First-principles data

[a search for surface states (r2SCAN+rVV10)] Mg2CaTe3 (Pnnm): calculated band gap of the surface at the semilocal level = 1.94 eV